NbV$_{3}$S$_{10}$ (Pm)
functional: rVV10
conventional cell volume: 304.2 Å³
number of formula units Z: 1
volume per atom: 21.73 Å³

Y4Zr3O12 (R-3)
functional: HSE06
conventional cell volume (hexagonal axes): 733.0 Å³
number of atoms in the cell: 57